[GW (G0W0@HSE06)] Hg₂ZnSe₃ [Cc], start: HSE06: calculated band gap = 0.77 eV
[HSE06+D3(BJ)] UAs₂O₆ [C2/m]: calculated band gap = 3.18 eV
[r2SCAN meta-GGA] Pd₁₂Au₃Ge [P4/mmm]: calculated band gap = 0.00 eV
[HSE06 hybrid DFT] K2Sb2STe2Se [P1]: calculated band gap = 1.66 eV